Crystal, Symmetry, Functional, Result
A15 Mo3Ga, -, DFT-r2SCAN, volume of the unit cell 120.5 Å³; number of atoms in the cell 8
orthorhombic B3 N4 Sb1, "Pmm2, No. 25", DFT (LDA), unit cell volume (Z = 1) 103.7 Å³